{"formula": "BiIn₂Sb", "sg": "I4̄2d, no. 122", "xc": "AM05", "conventional cell volume [Å³]": 586.2, "number of atoms in the cell": 16}
{"formula": "O₂Si", "sg": "C2/m, no. 12", "xc": "SevenNet-0 (machine-learned potential)", "volume of the conventional unit cell (18 atoms) [Å³]": 153.4}
{"formula": "Al₃CuTi₂", "sg": "R3̄m, no. 166", "xc": "HSE06", "volume of the unit cell (hexagonal axes) [Å³]": 273.2, "number of formula units Z": 3}
{"formula": "S₄Se₄TiW₃", "sg": "P6̄m2, no. 187", "xc": "PBE+D3(BJ)", "cell volume (12 atoms) [Å³]": 225.0}
{"formula": "delafossite CuAlO2", "sg": "R-3m", "xc": "r²SCAN", "volume of the conventional unit cell (hexagonal axes, 12 atoms) [Å³]": 118.8, "volume per atom [Å³]": 9.900}
{"formula": "CuLuO₂Y", "sg": "I4mm, no. 107", "xc": "PBEsol", "unit cell volume (Z = 2) [Å³]": 165.6}
{"formula": "CGeTi₂ MAX phase", "sg": "P6₃/mmc, no. 194", "xc": "PBEsol", "unit cell volume (8 atoms) [Å³]": 104.2, "volume per atom [Å³]": 13.02}
{"formula": "AlMn₂Mo₃Ru₄Zn₂", "sg": "I4/mmm, no. 139", "xc": "r²SCAN", "volume of the conventional unit cell [Å³]": 335.3, "number of atoms in the cell": 24}
{"formula": "PdSeSr₂", "sg": "R3̄m, no. 166", "xc": "PET-OMat-S (machine-learned potential)", "unit-cell volume (hexagonal axes) [Å³]": 373.1, "number of atoms in the cell": 12, "volume per atom [Å³]": 31.09}
{"formula": "BeB2Se4", "sg": "I-4", "xc": "r2SCAN+rVV10", "volume of the unit cell (14 atoms) [Å³]": 236.0, "volume per atom [Å³]": 16.86}
{"formula": "MnNiPb₂Y₂", "sg": "P4̄m2, no. 115", "xc": "PET-OMat-S (machine-learned potential)", "unit cell volume [Å³]": 140.5, "number of atoms in the cell": 6, "volume per atom [Å³]": 23.42}
{"formula": "Ga₃LaSc₂", "sg": "P4/mmm, no. 123", "xc": "PBEsol", "conventional cell volume [Å³]": 122.5, "number of atoms in the cell": 6, "volume per atom [Å³]": 20.41}
{"formula": "LaPtSi", "sg": "Fdd2", "xc": "HSE06", "unit cell volume [Å³]": 529.8, "number of formula units Z": 8}
{"formula": "LaCu2", "sg": "P6/mmm", "xc": "PBEsol", "unit cell volume [Å³]": 59.52, "number of formula units Z": 1, "volume per atom [Å³]": 19.84}
{"formula": "AlCo₈Y₃", "sg": "R3m, no. 160", "xc": "r²SCAN", "cell volume V (hexagonal axes) [Å³]": 531.7, "number of formula units Z": 3}
{"formula": "Al₄LaSc", "sg": "Pmma, no. 51", "xc": "PBEsol", "volume of the conventional unit cell [Å³]": 238.1, "number of atoms in the cell": 12}